With PBEsol, we obtain for Hg6Mg4Te3S5Se2 (C2, No. 5) a unit-cell volume (40 atoms) of 1106 Å³.